Calculated properties

- AgI(111)A [F-43m] with a Pd(111) [Fm-3m] overlayer, coincidence cell 3: r2SCAN+rVV10 minimum interfacial distance 2.75 Å, interface dipole potential step ΔV 0.439 eV